At the r²SCAN level, tetragonal InAu₉Ag₂ (P4/mmm) shows a partial DOS of Ag 4d states at E_F per eV and Ag atom of 0.038, a partial DOS of Au 5d states at E_F per eV and Au atom of 0.092, a partial DOS of In 5s states at E_F per eV and In atom of 0.15 and a partial DOS of In 5p states at E_F per eV and In atom of 0.42.